We ran r²SCAN on the (10-13) Sc2Re3Os surface in P63/mmc and found that its surface energy γ is 2.71 J m⁻².
When the (110) SrHN surface in I4mm (10.6-Å-thick slab) is calculated with r²SCAN+SOC, the surface energy γ is 0.27 J m⁻².
We ran r²SCAN+rVV10 on the (11-23) surface of Sc3RhO6 in R3 and found that its surface energy γ is 2.01 J m⁻².
When the (211) surface of La2Pt2O7 in Fd-3m is calculated with GGA-PBEsol, the surface energy γ is 1.41 J m⁻².
When the (001) NiSiO3 surface in C2/c (4.9-Å-thick slab) is calculated with r²SCAN (remark: doubtful: the cells may differ in a second way, such as a distortion that only some of them made, so their differences needn't come from the stated change), the surface energy γ is 1.31 J m⁻².
We ran GGA-PBEsol on the (11-20) SrPdP surface in P-6m2 (6.1-Å-thick slab) and found that its surface energy γ is 1.19 J m⁻².
When the (001) TaNiP surface in Pnma (Ta-terminated, with P beneath) is calculated with r²SCAN, the surface energy γ is 2.27 J m⁻².
We ran r²SCAN on the (001) IrPt surface in I41/amd (7.8-Å-thick slab) and found that its surface energy γ is 2.58 J m⁻².
We ran r²SCAN on the (11-20) surface of Na5Pd2Tl5 in R-3m and found that its surface energy γ is 0.43 J m⁻².
When the (110) Mo2Pd3 surface in I4/mmm (5.8-Å-thick slab) is calculated with r²SCAN, the surface energy γ is 2.37 J m⁻².
When the (101) CaMg2Cu4 surface in I4/mcm (11.1-Å-thick slab) is calculated with HISS (remark: doubtful: it includes the strain energy of another functional's geometry), the surface energy γ is 1.00 J m⁻².
When the (101) Ta2W3 surface in P4/mmm (12.5-Å-thick slab) is calculated with r²SCAN, the surface energy γ is 3.84 J m⁻².
When the (10-10) Nb2CrFe3 surface in P63/mmc (12.5-Å-thick slab) is calculated with GGA-PBEsol, the surface energy γ is 3.23 J m⁻².
When the (10-10) Co2Ga2Ge surface in P-3m1 (13.7-Å-thick slab) is calculated with GGA-PBEsol, the surface energy γ is 1.99 J m⁻².
We ran r²SCAN on the (001) face of stishovite (SiO2) in P42/mnm and found that its surface energy γ is 2.63 J m⁻². In the lab, SiO2 (amorphous) shows a mean surface energy of 0.259 J/m² (296 K, heat of solution).
We ran r²SCAN+rVV10 on the (11-20) surface of Sr2Sb2Te3 in R-3m (remark: perhaps lowered by a distortion) and found that its surface energy γ is 0.43 J m⁻².
We ran r²SCAN+rVV10 on the (112) Rb2GeCl4 surface in Pnma and found that its surface energy γ is 0.27 J m⁻².
When the (116) Hf2SiB surface in I41md is calculated with r²SCAN, the surface energy γ is 2.40 J m⁻².
When the (001) Al2GeO5 surface in I41/amd is calculated with r²SCAN (remark: may be polar), the surface energy γ is 2.72 J m⁻².
When the (110) Ru4FeAl5 surface in P4/mmm (6.3-Å-thick slab) is calculated with HSE06 (remark: doubtful: it includes the strain energy of another functional's geometry), the surface energy γ is 2.20 J m⁻².
We ran r²SCAN+rVV10 on the (013) surface of MgPtIn in Pnma and found that its surface energy γ is 1.30 J m⁻².
When the (110) Ag2In2GeSe6 surface in Cc is calculated with r²SCAN+rVV10 (remark: may be polar), the surface energy γ is 0.45 J m⁻².
When the (010) surface of Rb2NaMnO4 in P21/m (11.9 Å film) is calculated with CHGNet 0.3.0 (machine-learned potential), the surface energy γ is 0.24 J m⁻².
We ran r²SCAN on the (101) Tl9GaTi3O12 surface in Pm and found that its surface energy γ is 0.14 J m⁻².